formula  symmetry  functional  result
NaLi4F5  R-3m  HSE06  volume of the unit cell (hexagonal axes) 267.0 Å³; number of formula units Z 3
NaBa2AgH6  Fm-3m  r²SCAN  unit cell volume 586.4 Å³; number of atoms in the cell 40; volume per atom 14.66 Å³